Calculated properties

crystal	symmetry	functional	result
Sr2DyMoO6	P21/c	r²SCAN+U	hole effective mass at 8° from the normal to the ab plane 2.2 mₑ; hole effective mass along b 3.6 mₑ; hole effective mass m$_{h}$* at 8° from [100] 12 mₑ
C$_{20}$H$_{22}$N$_{2}$O$_{10}$	P$\bar{1}$, #2	r²SCAN+rVV10	m$_{h}$* at 5° from [1$\bar{1}$0] 16 mₑ; hole effective mass m$_{h}$* at 26° from [100] 46 mₑ
AlSrF$_{5}$	C2/c, #15	r2SCAN	hole effective mass m$_{h}$* at 6° from [100] 9.0 mₑ; hole effective mass along b 18 mₑ; hole effective mass at 6° from the normal to the ab plane 34 mₑ
PtCuCl$_{6}$	C2/m, #12	r²SCAN+rVV10	effective mass of holes in the [101] direction 0.77 mₑ; effective mass of holes in the [10$\bar{1}$] direction 1.4 mₑ